Simulation summary

Within r2SCAN, amorphous Fe71B14Cr10Co5 (remark: a learned potential made the glass) is found to have a harmonic c_V at 100 K of 0.240 kJ/(kg K), a harmonic c_V at 150 K of 0.336 kJ/(kg K), a harmonic c_V at 200 K of 0.391 kJ/(kg K), a harmonic c_V at 250 K of 0.423 kJ/(kg K), a harmonic c_V at room temperature of 0.444 kJ/(kg K) and a harmonic c_V at 400 K of 0.467 kJ/(kg K).

Within r2SCAN, amorphous Fe70Nb5B25 alloy (at.%) (remark: a learned potential made the glass) is found to have a harmonic c_V at 100 K of 0.220 kJ/(kg K), a harmonic c_V at 150 K of 0.322 kJ/(kg K), a harmonic c_V at 200 K of 0.385 kJ/(kg K), a harmonic c_V at 250 K of 0.426 kJ/(kg K), a harmonic c_V at room temperature of 0.453 kJ/(kg K) and a harmonic c_V at 400 K of 0.486 kJ/(kg K).

Within r2SCAN+rVV10, a-Ga9Ge7Te84 (at.%) (remark: a learned potential made the glass) is found to have a harmonic c_V at 100 K of 0.173 kJ/(kg K), a harmonic c_V at 150 K of 0.191 kJ/(kg K), a harmonic c_V at 200 K of 0.199 kJ/(kg K), a harmonic c_V at 250 K of 0.203 kJ/(kg K), a harmonic c_V at room temperature of 0.205 kJ/(kg K) and a harmonic c_V at 400 K of 0.207 kJ/(kg K).

amorphous Fe54Co34Zr12 alloy (at.%) was studied in r2SCAN (remark: a learned potential made the glass; some cells are partly ordered), where its harmonic c_V at 500 K equals 0.397 kJ/(kg K) and its harmonic c_V at 600 K equals 0.400 kJ/(kg K).

a-In2O3–SnO2–ZnO–ZrO2 (19 mol% In2O3, 33.3 mol% SnO2, 23.8 mol% ZnO, 23.8 mol% ZrO2) was studied in r2SCAN+rVV10 (remark: a learned potential made the glass), where its harmonic c_V at 100 K equals 0.174 kJ/(kg K), its harmonic c_V at 150 K equals 0.257 kJ/(kg K), its harmonic c_V at 200 K equals 0.321 kJ/(kg K), its harmonic c_V at 250 K equals 0.368 kJ/(kg K), its harmonic c_V at room temperature equals 0.401 kJ/(kg K) and its harmonic c_V at 400 K equals 0.443 kJ/(kg K).

Within r2SCAN+rVV10, amorphous Hf36Nb29Y29Si6 oxide (remark: a learned potential made the glass) is found to have a harmonic c_V at 500 K of 0.441 kJ/(kg K) and a harmonic c_V at 600 K of 0.456 kJ/(kg K).

a-SiO2–B2O3–K2O (77.3 mol% SiO2, 12.9 mol% B2O3, 9.8 mol% K2O) was studied in r2SCAN+rVV10 (remark: a learned potential made the glass), where its harmonic c_V at 500 K equals 0.981 kJ/(kg K) and its harmonic c_V at 600 K equals 1.05 kJ/(kg K).

amorphous Ge13Sb9Te78 was studied in r2SCAN+rVV10 (remark: a learned potential made the glass), where its harmonic c_V at 500 K equals 0.206 kJ/(kg K) and its harmonic c_V at 600 K equals 0.207 kJ/(kg K).

amorphous HfO2-doped ZrO2 (14 mol% HfO2) was studied in r2SCAN+rVV10 (remark: a learned potential made the glass), where its harmonic c_V at 100 K equals 0.161 kJ/(kg K), its harmonic c_V at 150 K equals 0.254 kJ/(kg K), its harmonic c_V at 200 K equals 0.327 kJ/(kg K), its harmonic c_V at 250 K equals 0.381 kJ/(kg K), its harmonic c_V at room temperature equals 0.419 kJ/(kg K) and its harmonic c_V at 400 K equals 0.468 kJ/(kg K).

a-As17Sb50Se33 (at.%) was studied in r2SCAN+rVV10 (remark: a learned potential made the glass), where its harmonic c_V at 100 K equals 0.194 kJ/(kg K), its harmonic c_V at 150 K equals 0.221 kJ/(kg K), its harmonic c_V at 200 K equals 0.233 kJ/(kg K), its harmonic c_V at 250 K equals 0.239 kJ/(kg K), its harmonic c_V at room temperature equals 0.242 kJ/(kg K) and its harmonic c_V at 400 K equals 0.246 kJ/(kg K).

amorphous Si52B48 oxide was studied in r2SCAN+rVV10 (remark: a learned potential made the glass; the cells have voids), where its harmonic c_V at 500 K equals 1.07 kJ/(kg K) and its harmonic c_V at 600 K equals 1.15 kJ/(kg K).

Within r2SCAN+rVV10, a-SnO2–ZnO–WO3 (77 mol% SnO2, 13 mol% ZnO, 10 mol% WO3) (remark: a learned potential made the glass) is found to have a harmonic c_V at 100 K of 0.159 kJ/(kg K), a harmonic c_V at 150 K of 0.235 kJ/(kg K), a harmonic c_V at 200 K of 0.294 kJ/(kg K), a harmonic c_V at 250 K of 0.339 kJ/(kg K), a harmonic c_V at room temperature of 0.372 kJ/(kg K) and a harmonic c_V at 400 K of 0.415 kJ/(kg K).